## La$_{4}$CuGa$_{3}$ in P4/mmm, #123
DFT-r2SCAN results
permittivity at 633 nm (ε1): -3.8
permittivity at 633 nm (ε2): 25

## LaTiN2 in Pmmn
DFT-r2SCAN results
permittivity at 633 nm (ε1): -0.16
permittivity at 633 nm (ε2): 5.7

## Mg$_{5}$AgZn$_{4}$ in P4/mmm, #123
DFT-r2SCAN results
permittivity at 633 nm (ε1): -31
permittivity at 633 nm (ε2): 11

## NbSn in Cmcm, #63
DFT-r2SCAN results
permittivity at 633 nm (ε1): 5.5
permittivity at 633 nm (ε2): 24

## LaMgIrO6 in P312
DFT-r2SCAN results
permittivity at 633 nm (ε1): 8.1
permittivity at 633 nm (ε2): 6.7

## Sr5Zn3 in P4/mmm
DFT-r2SCAN results
permittivity at 633 nm (ε1): -9.1
permittivity at 633 nm (ε2): 7.8

## Pd3PtAu4 in I4/mmm
DFT-r2SCAN results
permittivity at 633 nm (ε1): -8.5
permittivity at 633 nm (ε2): 16

## BaMg$_{6}$Si$_{2}$ in P4/mmm, #123
DFT-r2SCAN results
permittivity at 633 nm (ε1): -8.7
permittivity at 633 nm (ε2): 29

## Sr3Pt4Ga4 in Immm
DFT-r2SCAN results
permittivity at 633 nm (ε1): -7.0
permittivity at 633 nm (ε2): 14

## WMnFe4 in F-43m
DFT-r2SCAN results
permittivity at 633 nm (ε1): 2.9
permittivity at 633 nm (ε2): 35

## CaBi$_{2}$TeO$_{8}$ in Cmmm, #65
DFT-r2SCAN results
permittivity at 633 nm (ε1): 4.6
permittivity at 633 nm (ε2): 1.2

## Ni$_{2}$MnAl in P4/mmm, #123
DFT-r2SCAN results
permittivity at 633 nm (ε1): -1.6
permittivity at 633 nm (ε2): 15

## Nb$_{4}$V$_{2}$Si$_{5}$ in Ibam, #72
DFT-r2SCAN results
permittivity at 633 nm (ε1): 4.0
permittivity at 633 nm (ε2): 19

## Ti$_{6}$SiTe$_{2}$ in P-62m, #189
DFT-r2SCAN results
permittivity at 633 nm (ε1): -3.2
permittivity at 633 nm (ε2): 22

## Cu$_{2}$ZnSbS$_{4}$ in I-42m, #121
DFT-r2SCAN results
permittivity at 633 nm (ε1): 9.2
permittivity at 633 nm (ε2): 3.2

## Ni9SiSb2 in P4/mmm
DFT-r2SCAN results
permittivity at 633 nm (ε1): -12
permittivity at 633 nm (ε2): 23